MnNiP2 (Pmc21) / r²SCAN / DOS at the Fermi level: 0.35 per eV per atom